r2SCAN+U gives CrO6ScV2 (space group No. 1) a minimum vanadium–oxygen bond distance d_min of 1.93 Å, a minimum chromium–oxygen bond distance d_min of 1.99 Å and a minimum scandium–oxygen bond distance d_min of 2.03 Å.